wolframite-type magnesium tungsten oxide (#13), uniaxially strained by +1.5% along [100] by PBEsol => distance from W to its farthest first-shell neighbor 2.123 Å, mean ε_trans -0.441 %
W3TaB4 (Amm2), +3% biaxial strain in the (100) plane by r²SCAN => distance from W to its farthest first-shell neighbor 2.616 Å, strain along the (100) plane normal -2.091 %